When SrPd2SnP (I4mm) is calculated with PBEsol+DMFT, the Sommerfeld parameter γ is 4.005 mJ/(mol K²). When TaTiFe4 (F-43m, No. 216) (in the HfTiFe4 lattice) is calculated with PBEsol+DMFT, the Sommerfeld parameter γ is 64.50 mJ/(mol K²). We ran r2SCAN on CaPtSbO6 (P-31c, No. 163) and found that its Cv (T = 50 K) is 25.2 J/(mol K), its Cv (T = 100 K) is 68.4 J/(mol K), its Cv (T = 200 K) is 132.3 J/(mol K), its Cv (T = 298 K) is 169.2 J/(mol K), its Cv (T = 600 K) is 207.9 J/(mol K) and its Cv (T = 1000 K) is 217.8 J/(mol K). We ran r2SCAN on Pd4SiP (Pnma, No. 62) and found that its energy above hull (E_hull) is 10 meV atom⁻¹, its E_coh per atom is 4.67 eV atom⁻¹, its total DOS at the Fermi energy is 0.35 per eV per atom, its bare Sommerfeld coefficient is 4.98 mJ/(mol K²) and its mass per unit volume is 9.38 g/cm3. When Ni3MnSe6 (R3, No. 146) is calculated with r2SCAN, the energy above hull (E_hull) is 81 meV atom⁻¹, the E_coh per atom is 3.62 eV atom⁻¹, the total DOS at the Fermi energy is 0.37 per eV per atom, the bare Sommerfeld coefficient is 8.8 mJ/(mol K²) and the mass per unit volume is 6.43 g/cm3. We ran r2SCAN on ScAg3 (Pm-3n, No. 223) and found that its energy above hull (E_hull) is 37 meV atom⁻¹, its E_coh per atom is 3.35 eV atom⁻¹, its total DOS at the Fermi energy is 0.06 per eV per atom, its bare Sommerfeld coefficient is 0.60 mJ/(mol K²) and its mass per unit volume is 8.42 g/cm3. When Sc3PtIn2 (Cmmm) is calculated with r2SCAN, the energy above hull (E_hull) is 59 meV atom⁻¹, the E_coh per atom is 4.55 eV atom⁻¹, the total DOS at the Fermi energy is 0.62 per eV per atom, the bare Sommerfeld coefficient is 8.82 mJ/(mol K²), the mass per unit volume is 7.43 g/cm3 and the SOC-corrected formation energy is -0.786 eV atom⁻¹. When Sr2Bi (I4/mmm) is calculated with r2SCAN+rVV10, the vibrational entropy at 50 K is 31.8 J/(mol K), the vibrational entropy at 100 K is 72.0 J/(mol K), the vibrational entropy at 200 K is 120.6 J/(mol K), the vibrational entropy at 298 K is 149.7 J/(mol K), the vibrational entropy at 600 K is 201.6 J/(mol K) and the vibrational entropy at 1000 K is 239.7 J/(mol K). We ran PBEsol+DMFT on β-technetium trichloride (TcCl3) and found that its Sommerfeld parameter γ is 32.516 mJ/(mol K²). When K2Y4Cu4Se9 (C2/m, No. 12) is calculated with r2SCAN, the Cv (T = 50 K) is 188 J/(mol K), the Cv (T = 100 K) is 352 J/(mol K), the Cv (T = 200 K) is 437 J/(mol K), the Cv (T = 298 K) is 456 J/(mol K), the Cv (T = 600 K) is 469 J/(mol K) and the Cv (T = 1000 K) is 473 J/(mol K). When Y2MgCBi (P4/mmm) is calculated with r2SCAN, the energy above hull (E_hull) is 42 meV atom⁻¹, the E_coh per atom is 4.57 eV atom⁻¹, the total DOS at the Fermi energy is 0.34 per eV per atom, the bare Sommerfeld coefficient is 4.05 mJ/(mol K²), the mass per unit volume is 6.42 g/cm3 and the SOC-corrected formation energy is -0.582 eV atom⁻¹. We ran r2SCAN on SrAu2In2 (Pnma) and found that its energy above hull (E_hull) is 0.0 meV atom⁻¹, its E_coh per atom is 3.33 eV atom⁻¹, its total DOS at the Fermi energy is 0.43 per eV per atom, its bare Sommerfeld coefficient is 5.10 mJ/(mol K²), its mass per unit volume is 9.52 g/cm3 and its SOC-corrected formation energy is -0.653 eV atom⁻¹.